Formula	Space group	Functional	Result
NpS2	P4/nmm	MACE-MPA-0 (machine-learned potential)	volume of the unit cell (6 atoms) 117.9 Å³
La1 Li1 Te2	#166	r2SCAN+rVV10	volume of the conventional unit cell (hexagonal axes, 12 atoms) 377.9 Å³
Cu1 Fe4 V4 Zn3	#107	SevenNet-0 (machine-learned potential)	unit cell volume (Z = 2) 303.8 Å³; volume per atom 12.66 Å³
N1 Zn3 Zr3	#227	r²SCAN	unit-cell volume (Z = 16) 1763 Å³; volume per atom 15.74 Å³
chromic sulfide (Cr<sub>2</sub>S<sub>3</sub>)	#167	r2SCAN+rVV10	unit cell volume (hexagonal axes) 507.9 Å³; number of formula units Z 6
Zr2Ir3CuSi4	P-4m2	HSEsol	volume of the conventional unit cell 151.7 Å³; number of formula units Z 1
Ag1 Co6 Cu4 Ni1	#8	EAM (force field)	volume of the conventional unit cell (24 atoms) 286.7 Å³
Al1 O5 Ru1 V1	#14	r2SCAN+U	unit cell volume (Z = 8) 615.7 Å³
SrRuIrGa2	I-4m2	SOGGA	cell volume 185.2 Å³; number of atoms in the cell 10
orthorhombic osmium diboride	-	PBE0	unit cell volume (Z = 2) 54.24 Å³
As2 K1 Li1 Mg2	#99	r²SCAN	unit cell volume (6 atoms) 150.6 Å³
K1 Na1 Te2 Zn1	#119	LDA	volume of the unit cell (10 atoms) 285.7 Å³; volume per atom 28.57 Å³
Fe2Pd5	C2/c	r²SCAN	unit cell volume (Z = 4) 403.5 Å³; volume per atom 14.41 Å³
As3 O12 Sb1 Sc4	#160	MACE-MPA-0+D3(BJ) (machine-learned potential)	volume of the conventional unit cell (hexagonal axes, Z = 3) 888.6 Å³
CoNi2Li	P4/mmm	MS1	unit cell volume (Z = 1) 44.41 Å³
Ga2Ge3Bi5	P1	r2SCAN+rVV10	cell volume V 2334 Å³; number of atoms in the cell 80